Task: estimate the HSE result for Sn on Bi's site in Bi2Pt2O7 in Fd-3m (remark: further charges may be stable).
Answer: E(+/0) - E_VBM 1.72 eV and E_CBM - E(+/0) 0.37 eV

Q: What does r2SCAN with HSE06 band edges give for interstitial H in Zn2SnO4 in Cmmm?
A: The E(+/0) - E_VBM is 2.47 eV and the E_CBM - E(+/0) is 0.01 eV.

Task: estimate the r2SCAN with HSE06 band edges result for N on Si's site in Si2(CN2)N2 in Aea2.
Answer: E(+/0) - E_VBM 1.60 eV, E_CBM - E(+/0) 4.17 eV, E(0/-) - E_VBM 2.44 eV, E_CBM - E(0/-) 3.33 eV, E(-/2-) - E_VBM 3.11 eV and E_CBM - E(-/2-) 2.66 eV

Q: What does DD-RSH-CAM give for nitrogen replacing selenium in hexagonal Dy3CuGeSe7 in P63 (6c site (0.09, 0.57, 0.75)) (remark: further charges may be stable; 4f levels left out)?
A: The E(0/-) - E_VBM is 0.51 eV and the E_CBM - E(0/-) is 1.77 eV.

Q: What does r²SCAN give for the fluorine–germanium complex (F_{O}–Ge_{La}) in hexagonal La2O3 in P-3m1 (remark: the host may rearrange around F_O–Ge_La(-2))?
A: The E(0/2-) - E_VBM is 3.67 eV and the E(2-/4-) - E_VBM is 3.67 eV.

Task: estimate the HSE result for Fe on Ga's site next to a vacancy of N in wurtzite GaN in P63mc.
Answer: E(3+/2+) - E_VBM 0.15 eV, E_CBM - E(3+/2+) 3.05 eV, E(2+/+) - E_VBM 0.71 eV, E_CBM - E(2+/+) 2.49 eV, E(+/0) - E_VBM 1.54 eV and E_CBM - E(+/0) 1.65 eV

Q: What does r2SCAN with HSE06 band edges give for titanium replacing tantalum in monoclinic SrLaMgTaO6 in Pc?
A: The E(0/-) - E_VBM is 1.20 eV, the E_CBM - E(0/-) is 4.60 eV, the E(-/2-) - E_VBM is 5.17 eV and the E_CBM - E(-/2-) is 0.63 eV.

Task: estimate the DD-RSH-CAM result for carbon replacing phosphorus in tetragonal BeZnSi2P4 in I-4.
Answer: E(0/-) - E_VBM 0.07 eV and E_CBM - E(0/-) 1.94 eV

Q: What does r²SCAN give for Ge on Y's site next to N on O's site in cubic Y2O3 in Ia-3 (remark: some electrons of Ge_Y–N_O(-3) may be the host's own)?
A: The E(2-/3-) - E_VBM is 4.64 eV.

Task: estimate the r2SCAN+rVV10 with HSE06 band edges result for the bromine vacancy in monoclinic Cs2Rb3Br5 in C2/m (Wyckoff position 2d (0, 0.5, 0.5)).
Answer: E(+/0) - E_VBM 4.62 eV and E_CBM - E(+/0) 0.58 eV

Task: estimate the r2SCAN with HSE06 band edges result for the oxygen vacancy in tetragonal Sr6Al7O16F in I-42d (on the 16e position, fractional coordinates 0.07, 0.19, 0.31) (remark: further charges may be stable).
Answer: E(2+/0) - E_VBM 4.46 eV and E_CBM - E(2+/0) 0.80 eV

Task: estimate the r2SCAN+rVV10 with HSE06 band edges result for Se vacancy in Ag2SnSeS2 in Cmc21 (remark: further charges may be stable).
Answer: E(0/-) - E_VBM 0.83 eV and E_CBM - E(0/-) 0.21 eV

Q: What does r2SCAN with HSE06 band edges give for fluorine replacing oxygen in trigonal InSiO3 in P-31m?
A: The E(+/0) - E_VBM is 3.25 eV and the E_CBM - E(+/0) is 1.10 eV.

Task: estimate the HSE result for oxygen replacing phosphorus in orthorhombic Ba2In5P5 in Pnma (4c site (0.38, 0.25, 0.51)).
Answer: E(+/-) - E_VBM 0.45 eV and E_CBM - E(+/-) 0.40 eV

Task: estimate the HSE result for interstitial oxygen in tetragonal Mg2TiO4 (remark: further charges may be stable).
Answer: E(+/0) - E_VBM 1.41 eV, E_CBM - E(+/0) 3.82 eV, E(0/2-) - E_VBM 3.64 eV and E_CBM - E(0/2-) 1.59 eV

Task: estimate the DD-RSH-CAM result for silicon replacing gallium in chalcopyrite CuGaSe2 (remark: further charges may be stable).
Answer: E(+/0) - E_VBM 2.00 eV and E_CBM - E(+/0) 0.01 eV